Calculated properties

We ran r²SCAN+rVV10 on Ba10CuB5N12 (space group Pnnm) and found that its magnetic moment is 0.00 μB per formula unit.
When Ti2NiSi2 (space group No. 127) is calculated with r²SCAN, the magnetic moment is 0.00 μB per formula unit.
When K4MnOF4 (space group No. 160) is calculated with r²SCAN, the magnetic moment is 0.00 μB per formula unit.
When Fe5Pt3 (space group Cmmm) is calculated with GGA-PBEsol, the magnetic moment is 14.69 μB per formula unit.
We ran GGA-PBEsol on Ti2Ag (space group Cmcm) and found that its magnetic moment is 0.28 μB per formula unit.
We ran r²SCAN on Ta16GeC8As7 (space group No. 187) and found that its magnetic moment is 0.00 μB per formula unit.
When Li2BaMg2Si2 (space group No. 166) is calculated with r²SCAN+rVV10, the magnetic moment is 0.00 μB per formula unit.
When Ru2Pt2PdMn2Ni (space group No. 12) is calculated with r²SCAN+rVV10 (remark: doubtful; another spin order may be lower), the magnetic moment is 6.67 μB per formula unit.